CdAl4As4S (space group R3m)
functional: r²SCAN+rVV10
total magnetic moment: 0.00 μB/formula unit

Cs2CdP2O7 (space group Pnma)
functional: HSE06
total magnetic moment: 0.00 μB/formula unit

FeAlSn (space group I4mm, #107)
functional: WC
remark: other calculations of this phase find no net moment
total magnetic moment: 0.98 μB/formula unit

Sr3GaN3 (space group P6_3/m, #176)
functional: r²SCAN+rVV10
total magnetic moment: 0.00 μB/formula unit

Y3InSe5 (space group P2/m, #10)
functional: r²SCAN+rVV10
total magnetic moment: 0.00 μB/formula unit

LuVBi2 (space group P-3m1, #164)
functional: r²SCAN+rVV10
total magnetic moment: 0.23 μB/formula unit

Y5AuSe4 (space group I4/m, #87)
functional: r²SCAN
total magnetic moment: 0.00 μB/formula unit

KGdSe2 (space group R-3m, #166)
functional: r²SCAN
remark: other calculations of this phase find no net moment
total magnetic moment: 7.0 μB/formula unit

Cr5Ge3 (space group I4/mcm, #140)
functional: PBEsol
total magnetic moment: 0.00 μB/formula unit

Eu2AgMg (space group Amm2, #38)
functional: PBEsol
remark: other calculations of this phase find no net moment
total magnetic moment: 14.72 μB/formula unit

Nb4VO5 (space group P4/mmm, #123)
functional: PBEsol
remark: the magnetic order is undecided
total magnetic moment: 0.2 μB/formula unit

NaLi4InO4 (space group P2/m, #10)
functional: r²SCAN+rVV10
total magnetic moment: 0.00 μB/formula unit

RhCu4Zn (space group Cmmm, #65)
functional: r²SCAN
total magnetic moment: 0.00 μB/formula unit

Ba3Ni7B2 (space group R-3m, #166)
functional: r²SCAN
total magnetic moment: 0.00 μB/formula unit

LaGeSe3 (space group P2_1/c, #14)
functional: r²SCAN+rVV10
total magnetic moment: 0.00 μB/formula unit

K2NiF4-type Sr2CrO4
functional: r²SCAN
total magnetic moment: 0.00 μB/formula unit

zinc-blende CdSe
functional: r²SCAN
total magnetic moment: 0.00 μB/formula unit

Rh3Cu2Sb (space group P-62m)
functional: r²SCAN+rVV10
total magnetic moment: 0.00 μB/formula unit

Sr4Co2Fe2O11 (space group Fmmm, #69)
functional: r²SCAN+U
total magnetic moment: 0.00 μB/formula unit

Mg2MoInO6 (space group R3, #146)
functional: PBEsol+U
remark: another spin order may be lower
total magnetic moment: 1.0 μB/formula unit

KNaCr2S4 (space group Imma, #74)
functional: PBE
total magnetic moment: 6.0 μB/formula unit

Cu2Cr2O7 (space group C2/c, #15)
functional: r²SCAN+U
total magnetic moment: 0.00 μB/formula unit

Tc3Pt4B5 (space group P-6m2, #187)
functional: r²SCAN
total magnetic moment: 0.00 μB/formula unit

PrCu2In (space group Fm-3m)
functional: r²SCAN
remark: 4f moments left out
total magnetic moment: 0.00 μB/formula unit